{"formula": "calcium niobium oxide (Ca6NbO8)", "sg": "Fm-3m", "case": "(110) surface plane", "xc": "DFT-r2SCAN", "surface energy [J/m²]": 0.92}